First-principles data

- Hf3CP in Cmcm: r2SCAN hafnium 5d occupation number per atom 3.0, hafnium 5d band centre (filled states only, Fermi level at zero) -2.73 eV, carbon 2p occupation number per atom 3.3, carbon 2p band centre (filled states only, Fermi level at zero) -3.50 eV, phosphorus 3p occupation number per atom 3.7, phosphorus 3p band centre (filled states only, Fermi level at zero) -4.27 eV
- U2Co3BeSi4 in P-4m2: r2SCAN uranium 6d occupation number per atom 3.1, uranium 6d band centre (filled states only, Fermi level at zero) -3.35 eV, uranium 5f occupation number per atom 2.8, uranium 5f band centre (filled states only, Fermi level at zero) -0.86 eV, cobalt 3d occupation number per atom 7.9, cobalt 3d band centre (filled states only, Fermi level at zero) -1.98 eV